{"compound": "Ba₂TiVO₆", "space_group": "P4/mmm", "method": "WC", "cell volume [Å³]": 123.3, "number of atoms in the cell": 10, "volume per atom [Å³]": 12.33}
{"compound": "Pb₂STe", "space_group": "P3m1", "method": "DFT (PBE)", "unit cell volume [Å³]": 159.3, "number of formula units Z": 1}
{"compound": "ReMo₃O₁₂", "space_group": "Im-3m", "method": "r2SCAN meta-GGA", "cell volume V [Å³]": 434.0, "number of atoms in the cell": 32}
{"compound": "Ti₆C", "space_group": "Cmmm", "method": "revTPSS", "unit cell volume [Å³]": 214.4, "number of formula units Z": 2, "volume per atom [Å³]": 15.31}
{"compound": "Nb₃P₂", "space_group": "Pnma", "method": "r2SCAN meta-GGA", "volume of the conventional unit cell [Å³]": 318.4, "number of formula units Z": 4}
{"compound": "NiRuRh₂", "space_group": "I4/mmm", "method": "r2SCAN meta-GGA", "unit-cell volume (Z = 2) [Å³]": 103.3}
{"compound": "ThPd₂", "space_group": "Cmcm", "method": "r2SCAN meta-GGA", "unit cell volume (Z = 16) [Å³]": 996.0, "volume per atom [Å³]": 20.75}
{"compound": "Pd2Au2Al", "space_group": "I4/mmm", "method": "SCAN+rVV10", "cell volume V (10 atoms) [Å³]": 151.9, "volume per atom [Å³]": 15.19}
{"compound": "Cd2HgZnS4", "space_group": "Pm", "method": "r2SCAN meta-GGA", "volume of the conventional unit cell (8 atoms) [Å³]": 192.2}
{"compound": "ThRh₂In₂", "space_group": "Cmc2₁", "method": "r2SCAN meta-GGA", "conventional cell volume (Z = 4) [Å³]": 423.6}
{"compound": "Mg₄IrAgGe₂", "space_group": "P-6m2", "method": "r2SCAN meta-GGA", "unit cell volume (Z = 1) [Å³]": 145.2}
{"compound": "Mg4Ag5Sn", "space_group": "P4/mmm", "method": "DFT (PBEsol)", "cell volume V (Z = 1) [Å³]": 183.6}
{"compound": "Ag₂TeS₃", "space_group": "Cc", "method": "r2SCAN meta-GGA", "cell volume V (24 atoms) [Å³]": 568.1}
{"compound": "MgYPt2Si2", "space_group": "P-3m1", "method": "r2SCAN meta-GGA", "conventional cell volume [Å³]": 104.8, "number of atoms in the cell": 6}
{"compound": "KNaSnSi", "space_group": "C2/c", "method": "r2SCAN meta-GGA", "volume of the unit cell [Å³]": 1065, "number of formula units Z": 8, "volume per atom [Å³]": 33.29}
{"compound": "Ba₂CdSe₃", "space_group": "Pnma", "method": "r2SCAN meta-GGA", "volume of the unit cell [Å³]": 761.3, "number of atoms in the cell": 24}
{"compound": "Nb₃Mo₂", "space_group": "I4/mmm", "method": "vdW-DF3-opt1", "unit cell volume (Z = 2) [Å³]": 166.7}
{"compound": "CsGd₂CuS₄", "space_group": "Cmcm", "method": "r2SCAN meta-GGA", "unit cell volume (Z = 4) [Å³]": 795.2}
{"compound": "La₃InTe₆", "space_group": "R3m", "method": "r2SCAN+D3(BJ)", "volume of the unit cell (hexagonal axes, Z = 3) [Å³]": 1126}
{"compound": "V₃NiSb₅", "space_group": "P2₁", "method": "r2SCAN+rVV10", "unit cell volume [Å³]": 374.6, "number of atoms in the cell": 18}
{"compound": "ScNbSb", "space_group": "I4/mmm", "method": "r2SCAN meta-GGA", "unit cell volume (Z = 4) [Å³]": 254.4}
{"compound": "LaScInN₃", "space_group": "Imm2", "method": "PET-OMat-S+D3(BJ) (machine-learned potential)", "remark": "doubtful: it relaxed to a cell whose proportions differ from the given one's by over 8%", "volume of the unit cell [Å³]": 170.1, "number of formula units Z": 2}
{"compound": "CsHF", "space_group": "C2/m", "method": "PET-OMAD-S (machine-learned potential)", "cell volume V (12 atoms) [Å³]": 270.6}
{"compound": "Zr5Pt3C", "space_group": "P63/mcm", "method": "r2SCAN meta-GGA", "unit cell volume [Å³]": 320.0, "number of formula units Z": 2}